## TiSi3O8 in C2, monoclinic
MACE-MPA-0 (machine-learned potential) results
unit cell volume (24 atoms): 412.4 Å³
volume per atom: 17.18 Å³

## Ca5Pd4Ag in P4/mmm
DFT (r2SCAN) results
volume of the conventional unit cell (Z = 1): 222.0 Å³
volume per atom: 22.20 Å³

## vanadium niobium tungsten oxide V2NbWO8 in Imm2, orthorhombic
PET-OMat-S (machine-learned potential) results
remark: doubtful: it relaxed to a cell whose proportions differ from the given one's by over 8%
unit cell volume: 277.7 Å³
number of formula units Z: 2
volume per atom: 11.57 Å³

## Ga5P2Sb3 in R3m
r2SCAN+rVV10 results
volume of the unit cell (hexagonal axes): 750.3 Å³
number of formula units Z: 3
volume per atom: 25.01 Å³

## EuPSe3 in P21/c, monoclinic
r2SCAN+rVV10 results
conventional cell volume: 515.2 Å³
number of atoms in the cell: 20

## Fe2O(AsF6)4 in Pmc21, orthorhombic
r2SCAN+U+rVV10 results
conventional cell volume: 861.8 Å³
number of atoms in the cell: 62

## GdCdIn2 intermetallic in Cmcm, orthorhombic
DFT (r2SCAN) results
unit cell volume: 390.9 Å³
number of formula units Z: 4
volume per atom: 24.43 Å³

## NbV3Ni8 in Immm
DFT (PBEsol) results
remark: doubtful: it relaxed to a cell whose proportions differ from the given one's by over 8%
volume of the conventional unit cell (24 atoms): 278.4 Å³

## yttrium titanium tantalum oxide YTiTaO6 in P21/c, monoclinic
DFT (r2SCAN) results
unit cell volume (36 atoms): 422.6 Å³

## cesium thallium potassium sulfide Cs3TlK4S4 in Pm, monoclinic
DFT (PBEsol) results
unit-cell volume: 394.8 Å³
number of atoms in the cell: 12
volume per atom: 32.90 Å³

## rock-salt CaSe in Fm-3m, cubic
revPBE+D3(BJ) results
conventional cell volume (8 atoms): 201.6 Å³

## FeRh8 intermetallic in P-3m1, trigonal
DFT (r2SCAN) results
cell volume (9 atoms): 122.4 Å³